Simulation summary

CaPd2AsP3 in Imm2, +2.4% equibiaxial strain in (001) by HSE12 → theoretical band gap 0.00 eV
TiPb2O6 in P-31m by r2SCAN+rVV10 → theoretical band gap 1.47 eV
Ca8Bi5As in I-4 by HSE → theoretical band gap 0.00 eV
BaCaAsI in R3m by HSE → theoretical band gap 1.97 eV